Calculated properties

With MACE-MPA-0+D3(BJ) (machine-learned potential), we obtain for CuPt-ordered InAlP₂ a unit-cell volume (hexagonal axes) of 275.2 Å³, a number of formula units Z of 3 and a volume per atom of 22.93 Å³.
Calculations on VZn5 (Cmmm) with PET-OMat-S (machine-learned potential) yield a unit cell volume (Z = 2) of 171.9 Å³.
Calculations on In2 N3 Sc1 (P3̄m1, #164) with r2SCAN+rVV10 yield a unit cell volume (6 atoms) of 73.11 Å³.
With PBEsol+D3(BJ), we obtain for Hg1 Te1 (P4₂/mnm, #136) a unit-cell volume of 281.9 Å³ and a number of formula units Z of 4.
With r2SCAN+rVV10, we obtain for K3AuS2 (Ibam) a unit cell volume (24 atoms) of 733.9 Å³.
Calculations on Ba2 Rh3 Sn1 (R3̄m, #166) with r2SCAN+rVV10 yield a cell volume V (hexagonal axes, 18 atoms) of 390.2 Å³ and a volume per atom of 21.68 Å³.
With DFT-LDA, we obtain for rock salt InN a conventional cell volume (8 atoms) of 99.19 Å³.
With DFT (PBEsol), we obtain for Au1 Ba2 O4 (I4/mmm, #139) a volume of the conventional unit cell (Z = 2) of 223.7 Å³.
With r2SCAN meta-GGA, we obtain for Sc2InAl3As6 (Pm) a volume of the unit cell (12 atoms) of 238.1 Å³ and a volume per atom of 19.85 Å³.
Calculations on Cs1 La1 S2 (R3̄m, #166) with DFT (PBEsol) yield a volume of the unit cell (hexagonal axes) of 378.2 Å³, a number of atoms in the cell of 12 and a volume per atom of 31.52 Å³.
With r2SCAN meta-GGA, we obtain for Li5 Tl2 (R3̄m, #166) a unit cell volume (hexagonal axes) of 389.1 Å³, a number of formula units Z of 3 and a volume per atom of 18.53 Å³.
With r2SCAN meta-GGA, we obtain for Ni2 Rh2 W1 (C2/m, #12) a unit-cell volume of 128.6 Å³ and a number of formula units Z of 2.